r²SCAN predicts that tetragonal perovskite strontium stannate has a median energy of optical transitions of 9.525 eV. DD-r2SCANH gives Zn₂YLaAs₂O₂ (space group P2₁/m, #11) (2 + 2 superlattice) a median energy of optical transitions of 4.950 eV.